First-principles data

compound	space group	case	functional	remark	result	measured
CuSnSeF	P4/nmm	-	r²SCAN	-	∂Eg/∂p 11.4 meV/GPa; computed band-gap deformation potential dE_g/d ln V -0.80 eV; computed direct-gap volume deformation potential aV -4.73 eV; bulk modulus 70.3 GPa	-
GdPd2Ga	No. 62	Gd-155 Moessbauer spectrometry	r²SCAN	-	Gd isomer shift relative to the SmPd3 source 0.30 mm/s; Gd quadrupole coupling constant 3.37 mm/s; EFG Vzz (Gd) 7.65 ×10²¹ V/m²; EFG asymmetry parameter η at the Gd site 0.55	-
VIr6Rh	No. 123	W-on-vanadium substitution (W_V), substitution level 1/4	r²SCAN	-	near-Fermi-level density of states (DOS, window half-width ≈ 0.4 eV) 0.880 states/eV per atom	-
melt-quenched amorphous Si22.4Ge5.2B3.8La3.1O65.5	-	-	r2SCAN+rVV10	a learned potential made the glass	mean Born effective charge (BEC) on boron atoms 2.23 e; mean Born effective charge (BEC) on germanium atoms 3.24 e; mean Born effective charge (BEC) on lanthanum atoms 3.71 e; mean Born effective charge (BEC) on oxygen atoms -1.68 e; mean Born effective charge (BEC) on silicon atoms 3.27 e	-
NaLi2RhF6	No. 146	-	r2SCAN shifted to the HSE06 gap	-	refractive index extrapolated to infinite wavelength 1.53; ε_inf 2.33; optical constant n at 589 nm 1.54; long-wavelength Δn 0.006; birefringence Δn at 589 nm 0.006; Abbe number (νd) 56	-
SrZnCo(PO4)2	No. 2	-	HSE	-	computed energy band gap 4.7 eV	-
C6H4Ag2N8	Pna21	H vacancy, site 4a at 0.15 0.78 0.26	r2SCAN+rVV10 with HSE06 band edges	-	zero-phonon line (ZPL) for electron capture at q = 0 1.43 eV; Franck–Condon shift for electron capture at charge 0 0.92 eV; average phonon energy for electron capture in charge state 0 37 meV; classical energy barrier to non-radiative electron capture by the defect in charge state 0 0.07 eV	-
HfPdCuSn2	No. 119	-	HSE	-	lowest zone-center optical phonon frequency (negative if imaginary) 56.68 cm⁻¹	-
La3Ni2Ga4	No. 12	-	r²SCAN	-	11 component of the elastic stiffness tensor in Voigt notation 131 GPa; 12 component of the elastic stiffness tensor in Voigt notation 58.2 GPa; 13 component of the elastic stiffness tensor in Voigt notation 37.4 GPa; 22 component of the elastic stiffness tensor in Voigt notation 126 GPa; 23 component of the elastic stiffness tensor in Voigt notation 53.3 GPa; 33 component of the elastic stiffness tensor in Voigt notation 107 GPa	-
AgMg2InTe4	I-42m	F on Te's site, in the growth that favours it most	r2SCAN+rVV10 with HSE06 band edges	-	formation energy (EF = Eg/2) 2.03 eV	-
NiB48As8	No. 8	-	r²SCAN	-	formation enthalpy -0.2 eV atom⁻¹	-
CaPt2AlSn	No. 129	-2% axial strain in the [110] direction	CHGNet 0.3.0 (machine-learned potential)	-	mean atomic volume 21 Å^3/atom	-
ordered In0.6Al0.4Sb0.4As0.6	No. 44	(010) in-plane biaxial strain of +1%	PET-OMat-S (machine-learned potential)	-	strain energy 1.616 meV per atom; mean in-plane normal stress in the tension-positive convention 0.902 GPa	-
AgCl	No. 160	-	MACE-MPA-0 (machine-learned potential)	-	C44 2.26 GPa; νH 0.459; speed of sound (longitudinal, polycrystalline) 2.864 km/s; speed of sound (shear waves, polycrystal) 0.787 km/s; ΘD (elastic) 87.90 K	AgCl (Fm-3m): Debye temperature = 183 K; AgCl (cerargyrite, Fm-3m): Poisson's ratio = 0.41; AgCl (rock salt, Fm-3m): longitudinal speed of sound = 3.114 km/s (295 K, Hill average of single-crystal elastic constants, ultrasonic pulse), transverse speed of sound = 1.206 km/s (300 K, Hill average of single-crystal constants, ultrasonic pulse)
MgAl2VO6	No. 1	-	r2SCAN+U	-	average frequency weighted by the Mg partial VDOS 346 cm⁻¹; average frequency weighted by the Al partial VDOS 405 cm⁻¹; average frequency weighted by the V partial VDOS 340 cm⁻¹; average frequency weighted by the O partial VDOS 497 cm⁻¹	-
CuB4O7	No. 63	-	r²SCAN	-	44 component of the elastic stiffness tensor in Voigt notation 162 GPa; 55 component of the elastic stiffness tensor in Voigt notation 149 GPa; 66 component of the elastic stiffness tensor in Voigt notation 120 GPa	-